DFT results

| Formula | Symmetry | System | Theory | Remark | Result |
|---|---|---|---|---|---|
| K₂O₂Sn | P2₁2₁2₁, no. 19 | - | DFT-r2SCAN | - | band-gap shift per unit pressure 17.4 meV/GPa; theoretical hydrostatic deformation potential of the gap (dE_g/dlnV) -0.43 eV; theoretical direct-gap volume deformation potential aV -0.43 eV; incompressibility K 24.6 GPa |
| ZrTe2 | R-3m | sheet, 1 layer | MS-PBEl | doubtful | work function Φ 4.8 eV |
| Ba₂MoO₆Y | C2/m, no. 12 | - | r2SCAN+U | - | convex hull distance ΔE_hull 0.0 meV/atom; ρ 6.20 g cm⁻³ |
| Se₃Sn₂Sr | Immm, no. 71 | - | DFT-HSE06 | - | longest Se bond length in the first coordination shell 3.110 Å |